When RbCm(SO4)2 [P2/c] is calculated with r2SCAN, the sizes of spin moments (with spin-orbit coupling, Cm) is 6.28 μB.
When Li2CuI4 [P-42m] is calculated with r2SCAN+rVV10, the sizes of spin moments (with spin-orbit coupling, Cu) is 0.36 μB.
When Cs2AcPaS4 [P2/m] is calculated with r2SCAN+rVV10, the sizes of spin moments (with spin-orbit coupling, Pa) is 1.14 μB.
We ran r2SCAN+U+rVV10 on FeI3Cl4 [Imm2] and found that its sizes of spin moments (with spin-orbit coupling, Fe) is 3.85 μB and its sizes of spin moments (with spin-orbit coupling, Cl) is 0.13 μB.
We ran r2SCAN+U on MnNpF6 [Fm-3m] and found that its sizes of spin moments (with spin-orbit coupling, Mn) is 4.24 μB, its sizes of spin moments (with spin-orbit coupling, Np) is 2.52 μB and its net spin moment (with spin-orbit coupling) is 7.87 μB per formula unit.
When Sr4CoSbO8 [Cmmm] is calculated with r2SCAN+U, the sizes of spin moments (with spin-orbit coupling, Co) is 2.99 μB.
We ran r2SCAN on RhPt9Zn2 [P4/mmm] and found that its sizes of spin moments (with spin-orbit coupling, Rh) is 0.73 μB.
We ran r2SCAN on CeU4CN4 [R-3m] and found that its sizes of spin moments (with spin-orbit coupling, Ce) is 0.04 μB and its sizes of spin moments (with spin-orbit coupling, U) is 1.26 μB.
We ran r2SCAN+rVV10 on CsCaNpBr6 [P-31c] and found that its sizes of spin moments (with spin-orbit coupling, Np) is 3.64 μB and its net spin moment (with spin-orbit coupling) is 3.88 μB per formula unit.
We ran r2SCAN on TiMnPt14 [P4/mmm] and found that its sizes of spin moments (with spin-orbit coupling, Mn) is 4.02 μB.
When Ta2NbFe3 [P4/mmm] is calculated with r2SCAN, the sizes of spin moments (with spin-orbit coupling, Ta) is 0.33 μB, the sizes of spin moments (with spin-orbit coupling, Nb) is 0.35 μB and the net spin moment (with spin-orbit coupling) is 3.08 μB per formula unit.
When RbPaBr5 [C2/c] is calculated with r2SCAN+rVV10, the sizes of spin moments (with spin-orbit coupling, Pa) is 0.89 μB.
When FeZrTe2 [Pmna] is calculated with r2SCAN+rVV10, the sizes of spin moments (with spin-orbit coupling, Fe) is 2.72 μB and the sizes of spin moments (with spin-orbit coupling, Zr) is 0.30 μB.
When Tl2Ce2PaS6 [C2/m] is calculated with r2SCAN+rVV10, the sizes of spin moments (with spin-orbit coupling, Ce) is 0.99 μB, the sizes of spin moments (with spin-orbit coupling, Pa) is 0.78 μB and the net spin moment (with spin-orbit coupling) is 2.91 μB per formula unit.
We ran r2SCAN+U+rVV10 on RbPbVCl6 [P312] and found that its sizes of spin moments (with spin-orbit coupling, V) is 1.76 μB and its net spin moment (with spin-orbit coupling) is 2.00 μB per formula unit.
When CsPbPdCl6 [C2] is calculated with r2SCAN+rVV10, the sizes of spin moments (with spin-orbit coupling, Pd) is 0.53 μB and the net spin moment (with spin-orbit coupling) is 1.00 μB per formula unit.